Simulation summary

1. Na2Ba6Nb2O9(PO4)2 in P-3m1: r²SCAN r2SCAN band gap without spin-orbit coupling 3.68 eV
2. NaBaPdH3 in P6_3/mmc, hydrogen-site vacancy: HSE06 (1+/0) donor level above the valence band 1.33 eV, (1+/0) donor level below the conduction band 1.01 eV, (0/1-) acceptor level above the valence band 1.91 eV, (0/1-) acceptor level below the conduction band 0.44 eV
3. Mg6Rh2Pt in P-3m1: r²SCAN formation energy -0.49 eV atom⁻¹
4. Cu3SnBr2F6 in C2/m: r2SCAN+U total spin moment (SOC included) 0.99 μB per formula unit
5. HfIr7 in Fm-3m: r²SCAN ε2^inter(3 eV) 19, ε2^inter(5 eV) 9.1
6. MgPb4S5 in R-3m, -1.5% uniaxial strain along [11-20], other dimensions held: HSE06 mean distance to the closest neighbouring atom 2.861 Å, minimum first-shell coordination distance d_min of Mg 2.690 Å, maximum distance from Mg to its first-shell neighbors 2.746 Å
7. HfTiRhIr in F-43m: r²SCAN D(EF) with spin-orbit interaction 1.05 per eV per atom, E_coh with spin-orbit coupling 6.45 eV atom⁻¹
8. Nd2CoMnO6 in P2_1/c: r2SCAN+U 1D u_rms(Nd) at 0 K 0.032 Å, 1D u_rms(Co) at 0 K 0.037 Å, 1D u_rms(Mn) at 0 K 0.034 Å, 1D u_rms(O) at 0 K 0.055 Å
9. TbAuAl in Pnma: r²SCAN ε2^inter(3 eV) 8.7, ε2^inter(5 eV) 8.4
10. YRu4P12 in Im-3: r²SCAN superconducting energy gap 0.77 meV, relative spread of the superconducting gap 12 %, London penetration length 160 nm, coherence length in the superconducting state 36 nm, renormalized Sommerfeld coefficient γ0(1 + λep) 21 mJ/(K² mol of formula units), sum of the spin-up and spin-down DOS at the Fermi energy 0.32 per eV per atom
11. Ti4SnON2 in P-6m2: r²SCAN K0 191 GPa
12. rock salt yttrium monoselenide: phonons alone in r2SCAN, at 300 K conduction-electron mean free path at room temperature calculated with r2SCAN plus any correction for spin-orbit interaction 3.0 nm, phonon-limited electrical resistivity at room temperature 37.09 μΩ·cm
13. Ca2Ge7O16 in P-4b2, calcium-site vacancy: r2SCAN, against HSE06's band edges donor level below the CBM 4.13 eV, deepest defect energy level (above the VBM or below the CBM, whichever is closer) 2.01 eV
14. Mg6ZrO8 in Fm-3m, antisite magnesium on the zirconium sublattice: r2SCAN with HSE06 band edges (remark: further charges may be stable; The perfect crystal gains by a distortion that a defect or a carrier set off in another calculation, so it is probably unstable at 0 K, and these numbers are for the undistorted form) ZPL of the conduction-band-to-defect transition (initial charge state -1) 3.89 eV, lattice reorganization energy λ (e⁻ capture, initial q = -1) 1.29 eV, mean phonon energy ħω for electron capture at q = -1 64 meV, S (Huang–Rhys, lower bound) for e⁻ capture at q = -1 20.2, classical electron capture barrier ΔEb (initial charge -1) 1.31 eV, PL peak position for radiative electron capture by the -1 charge state 2.60 eV
15. Ti4Fe3Ni in Pmmm: r²SCAN L* value 76, a* value 2, CIE b* 1, chroma (C*ab) 3
16. a-AsSe (atomic ratio As:Se = 40:60), electrons trapped by the film itself, arithmetic mean over sites: HSE06 (remark: this method missed its lab check; a learned potential made the glass; only 2 of 6 sites gave a value) vertical trap level above the valence band edge for q = -2 → -1 0.58 eV, -2 → -1 charge transition level below the conduction band bottom, atoms fixed in the relaxed structure of charge state -2 1.33 eV
17. interface between NiAl (110) and ZrO2 (001) (tetragonal zirconia structure): r2SCAN+rVV10 (remark: this method failed a lab check: a work of adhesion's change between two substrates) W_sep 0.910 J/m², Wad (capped at 2γ_metal) 0.912 J/m², equilibrium wetting angle θeq 123 deg
18. YRuRhB2 in I-4m2: r²SCAN ε2^inter(0.5 eV) 105, ε2^inter(0.75 eV) 44, ε2^inter(1 eV) 22, ε2^inter(1.25 eV) 14, ε2^inter(1.5 eV) 17, ε2^inter(2 eV) 13
19. sodium thallide in P6_3/mmc: r²SCAN principal EFG component Vzz at the Na site -0.12 ×10²¹ V/m², ηQ(Na) 0.00, unsigned quadrupole coupling constant (QCC) of Na 0.290 MHz, highest-frequency Na NQR line 0.145 MHz
20. FeSi-type PdAl: r²SCAN shortest Pd–Al distance 2.56 Å
21. silicon disulfide in P2_1/c: SevenNet-l3i5+D3(BJ) (machine-learned potential) formation energy -0.75 eV atom⁻¹; vs observed: SiS2 (Ibam): formation enthalpy = -250.6 kJ/mol (298 K)
22. Am(IO3)3 in P21/c: r²SCAN formation energy -0.93 eV atom⁻¹
23. Ti2Sn3O10 in Cmm2: HSE06 atomic volume 11.3 Å3/atom
24. InGa4P3Sb2 in R3m, +3% biaxial strain in the (0001) plane: SG4 (remark: doubtful: differences from other cells or methods may come from unequal k-meshes, smearings or other settings) lowest Γ-point phonon frequency excluding acoustic modes (imaginary reported as negative) 33.83 cm⁻¹
25. YCuO3 in Pnma: r2SCAN shifted to the HSE06 gap index of refraction for a-polarized light (589 nm) 3.41, index of refraction along b at a wavelength of 589 nm 3.70, index of refraction for c-polarized light (589 nm) 3.81
26. Zr6AlGe in Cm: PET-OMat, harmonic, on a structure that the potential relaxed and DFT didn't minimum optical mode frequency at Γ from a machine-learning force field (MLFF, imaginary modes negative) 12 cm⁻¹, MLIP highest zone-center phonon frequency without the non-analytical correction 373 cm⁻¹, lowest phonon frequency at cell-doubling wavevectors from a machine-learning potential (negative if imaginary) 6 cm⁻¹, most negative phonon frequency (MLIP, 0 if no imaginary modes) 0 cm⁻¹, highest phonon frequency from a machine-learned interatomic potential 373 cm⁻¹, average phonon frequency from a machine-learning interatomic potential 154 cm⁻¹
27. RaGa2O4 in P6322: HSE06 computed minimum direct band gap 4.58 eV, computed Eg^SOC 4.53 eV, computed lowest direct energy gap with spin–orbit effects 4.53 eV
28. Sr3Ag4Ge4 in Immm: r²SCAN L* value 70, a* value 0.00, CIE b* 2, chroma (C*ab) 2
29. V3W(13-41) surface in R-3m: GGA-PBEsol surface energy 3.19 J/m²
30. Mn2Fe5Ni in Imm2: MACE-MPA-0 (machine-learned potential) (remark: without LO-TO splitting) highest-frequency Γ mode without LO–TO splitting 256 cm⁻¹
31. Sc6RhAg5 in Cmmm: r²SCAN hyperbolic spectral bandwidth Δ(ħω) 0.00 eV, interband ε2 averaged over 800–2500 nm 17
32. Y2MgIrO6 in P2_1/c: r²SCAN energy above the hull (EAH) 31 meV atom⁻¹, cohesion energy 6.21 eV atom⁻¹, D_calc 7.12 g/cm3, energy of formation including the spin-orbit interaction -2.812 eV atom⁻¹, E_coh with spin-orbit coupling 6.14 eV atom⁻¹